Simulation summary

## Na2CuAsO4 (P1, triclinic), constrained to the Ag2CuAsO4 lattice
MS2 results
calculated lowest direct bandgap: 0.782 eV

## WTeSe (P-6m2, hexagonal), calculated at 300 K
r2SCAN+rVV10 results
median mean free path (MFP) of heat-conducting phonons: 110 nm
median group velocity vg of the heat carriers: 2.3 km/s
κ-weighted median phonon relaxation time: 41 ps

## MgGaVO4 (P41)
r2SCAN+U results
ΔEf: -2.6 eV per atom

## CdMnO3 (R-3, rhombohedral)
r2SCAN+U shifted to the HSE06 gap results
refractive index for 589 nm light polarised normal to the c axis: 2.58
RI at 589 nm (along c): 2.49

## C16H14K2N6O5 (C2), electrons
r2SCAN + spin-orbit coupling results
remark: The electrons are so heavy that they may hop rather than move in bands, which the calculation assumes
thermoelectric power at 900 K and a carrier density of 1e+18 cm⁻³: -705 μV K⁻¹
thermoelectric power at 900 K and a carrier density of 1e+19 cm⁻³: -506 μV K⁻¹
thermoelectric power at 900 K and a carrier density of 1e+20 cm⁻³: -308 μV K⁻¹
thermoelectric power at 900 K and a carrier density of 1e+21 cm⁻³: -106 μV K⁻¹

## CaCo2Si2 (I4/mmm, tetragonal), [110] axis strained uniaxially by +2%
DFT (PBEsol) results
near-Fermi-level density of states (DOS, window half-width ≈ 0.2 eV): 0.465 states/eV per atom
energy relative to the unstrained structure: 4.261 meV per atom
uniaxial stress σ (positive in tension): 4.531 GPa

## ZrGe2F8 (C2/m)
hybrid DFT (HSE06) results
calculated E_gap: 5.7 eV

## C12H18Cl4N4Zn (P-1)
r2SCAN+rVV10 results
me*: 9.60 m_e